r2SCAN solubilities by mass action, with pair-diffusion equations run on 60 nm thick Ge layer doped with 2×10²⁰ cm⁻³ Ga on a substrate with 1×10¹⁶ cm⁻³ As after annealing for 0.2 s at 750 °C finished: active dopant at the surface = 20.0 10¹⁹ cm⁻³